Computed values

We ran r2SCAN on AgCaIn3 (P2_1/m, No. 11) and found that its average Bader charge of Ca is 1.38 e, its average Bader charge of Ag is -0.68 e and its average Bader charge of In is -0.23 e.

When a HgxCd1−xS (x = 0.4375)/ZnSe heterostructure, strained to GaAs (001) is calculated with HSE06 + SOC, the ΔE_c (ZnSe relative to Hg0.4375Cd0.5625S) is 1.320 eV, the ΔE_v (Hg0.4375Cd0.5625S relative to ZnSe) is -0.191 eV, the computed band gap of Hg0.4375Cd0.5625S is 1.189 eV and the computed band gap of ZnSe is 2.318 eV.

We ran Stillinger-Weber (force field) on Zn3SSe2 (Cmc21) and found that its atomic volume is 21.9 Å³ per atom.

When conduction-band electrons in LaMoO5 (P2_1/c, No. 14) is calculated with HSE06 + SOC, the Seebeck coefficient at room temperature and a carrier concentration of 1e+18 cm⁻³ is -654 uV/K, the Seebeck coefficient at room temperature and a carrier concentration of 1e+19 cm⁻³ is -456 uV/K, the Seebeck coefficient at room temperature and a carrier concentration of 1e+20 cm⁻³ is -258 uV/K and the Seebeck coefficient at room temperature and a carrier concentration of 1e+21 cm⁻³ is -71 uV/K.